Calculated properties

1. antifluorite dicalcium germanide, Li incorporated on the Ca sublattice, under the most favorable growth conditions for the defect: r2SCAN with HSE06 band edges E_form at the VBM (q = 0) 1.10 eV, E_form at the VBM (q = -1) 1.46 eV
2. Ag1 Bi3 O10 P2 (P1), vacancy on the O sublattice, 1a site at x = 0.82, y = 0.35, z = 0.01, in equilibrium with the competing phases the host would decompose into: r2SCAN with HSE06 band edges (remark: further charges may be stable) E_form at the VBM (q = +2) -0.91 eV, E_form at the VBM (q = +1) 1.18 eV, E_form at the VBM (q = 0) 2.83 eV
3. magnesium silicon diphosphide (Pna2_1), H in an interstitial position, under the most favorable growth conditions for the defect: r2SCAN with HSE06 band edges E_form at the VBM (q = +1) 0.20 eV, E_form at the VBM (q = 0) 2.59 eV, E_form at the VBM (q = -1) 3.39 eV
4. Ba3Ti2O7 (barium titanium oxide) (Fmm2), Ta incorporated on the Ti sublattice, under the most favorable growth conditions for the defect: r2SCAN with HSE06 band edges (remark: further charges may be stable) E_form at the VBM (q = +1) -3.36 eV
5. Mg5ZnO6 (magnesium zinc oxide) (C2/m), H in an interstitial position, under the most favorable growth conditions for the defect: r2SCAN with HSE06 band edges E_form at the VBM (q = +1) -0.59 eV, E_form at the VBM (q = -1) 8.16 eV
6. Ga2 Mg1 S2 Se2 (R-3m), Eu incorporated on the Mg sublattice, under the most favorable growth conditions for the defect: r2SCAN+rVV10 with HSE06 band edges E_form at the VBM (q = +1) -0.49 eV
7. Mo2 S1 Se3 (P3m1), F incorporated on the S sublattice, under the most favorable growth conditions for the defect: r2SCAN+rVV10 with HSE06 band edges E_form at the VBM (q = +1) 0.98 eV, E_form at the VBM (q = 0) 1.50 eV, E_form at the VBM (q = -1) 2.84 eV
8. Ca8AsP3I4 (R-3m), Mn on Ca's site, site 18h at 0.16 0.84 0.6, in the growth that favours it most: r2SCAN+rVV10 with HSE06 band edges E_form at the VBM (q = -1) 3.04 eV
9. forsterite (dimagnesium silicate), interstitial Mg, under the most favorable growth conditions for the defect: r2SCAN with HSE06 band edges (remark: further charges may be stable) E_form at the VBM (q = +2) -5.45 eV, E_form at the VBM (q = +1) 0.29 eV, E_form at the VBM (q = 0) 6.69 eV
10. BaBi2O4 (C2/m), interstitial H, in the growth that favours it most: r2SCAN+rVV10 with HSE06 band edges E_form at the VBM (q = +1) -1.92 eV, E_form at the VBM (q = -1) 4.40 eV
11. Sr4Bi2O9 (strontium bismuth oxide) (P2_1/c), antisite Sr on the Bi sublattice, 2b lattice site, (x, y, z) = (0.5, 0, 0), host decomposition phases as chemical reservoirs: r2SCAN with HSE06 band edges (remark: further charges may be stable) E_form at the VBM (q = -1) 4.55 eV, E_form at the VBM (q = -2) 6.50 eV, E_form at the VBM (q = -3) 7.00 eV
12. palladium thiophosphate (P-3m1), Cl incorporated on the S sublattice, 2d site at (1/3, 2/3, 0.6), at the chemical potential limit minimizing the defect formation energy: r2SCAN+rVV10 with HSE06 band edges (remark: further charges may be stable) E_form at the VBM (q = +1) -0.55 eV, E_form at the VBM (q = 0) 1.43 eV, E_form at the VBM (q = -1) 3.24 eV
13. CdBeTe2 (I-42d), Al on Be's site, in the growth that favours it most: r2SCAN+rVV10 with HSE06 band edges E_form at the VBM (q = +1) -0.94 eV, E_form at the VBM (q = -1) 3.56 eV
14. Li8 N2 Te1 (I4_1md), Mg incorporated on the Li sublattice, Wyckoff position 8b at (0, 0.15, 0.18), most favourable chemical potential limit for the defect: r2SCAN with HSE06 band edges (remark: further charges may be stable) E_form at the VBM (q = +1) -1.06 eV, E_form at the VBM (q = -1) 5.78 eV
15. As3 Ge3 Rb1 (Pnma), H in an interstitial position, under the most favorable growth conditions for the defect: r2SCAN+rVV10 with HSE06 band edges (remark: further charges may be stable) E_form at the VBM (q = +1) 0.53 eV, E_form at the VBM (q = 0) 1.47 eV, E_form at the VBM (q = -1) 2.30 eV
16. Ba2BiInS5 (barium bismuth indium sulfide) (Cmc2_1), vacancy on the In sublattice, under the most favorable growth conditions for the defect: r2SCAN+rVV10 with HSE06 band edges (remark: further charges may be stable) E_form at the VBM (q = +3) -0.23 eV, E_form at the VBM (q = +1) 0.61 eV, E_form at the VBM (q = 0) 1.96 eV, E_form at the VBM (q = -1) 2.43 eV, E_form at the VBM (q = -3) 4.94 eV